Simulation summary

intermetallic MnCo5 (Cmmm)
functional: r2SCAN
energy above hull (E_hull): 76 meV per atom
cohesive energy per atom: 4.48 eV per atom
electronic density of states at the Fermi level N(E_F): 0.67 per eV per atom
unenhanced Sommerfeld coefficient γ: 9.54 mJ/(mol K²)
mass per unit volume: 8.55 g/cm^3

GaGeO3 (P-31m)
functional: r2SCAN
vibrational entropy at 50 K: 3.5 J/(mol K)
vibrational entropy at 100 K: 17.0 J/(mol K)
vibrational entropy at 200 K: 52.0 J/(mol K)
vibrational entropy at 298 K: 84.0 J/(mol K)
vibrational entropy at 600 K: 157.0 J/(mol K)
vibrational entropy at 1000 K: 217.0 J/(mol K)

intermetallic Ba2Sr3Ga2 (C2/m)
functional: r2SCAN
energy above hull (E_hull): 55 meV per atom
cohesive energy per atom: 2.41 eV per atom
electronic density of states at the Fermi level N(E_F): 0.66 per eV per atom
unenhanced Sommerfeld coefficient γ: 10.85 mJ/(mol K²)
mass per unit volume: 3.72 g/cm^3

MgAgSb (F-43m)
functional: r²SCAN+rVV10
heat capacity at 50 K and constant volume: 30.3 J/(mol K)
heat capacity at 100 K and constant volume: 54.9 J/(mol K)
heat capacity at 200 K and constant volume: 68.7 J/(mol K)
heat capacity at 298 K and constant volume: 72.0 J/(mol K)
heat capacity at 600 K and constant volume: 74.1 J/(mol K)
heat capacity at 1000 K and constant volume: 74.7 J/(mol K)